{"compound": "Sr6Cu5AgZn6", "space_group": "P-6", "method": "DFT (PBEsol)", "remark": "doubtful: the cell and its end members may not have kept one structure", "excess enthalpy over a mechanical mixture of P-62m SrAgZn and P-62m SrCuZn [meV per atom]": 0.295}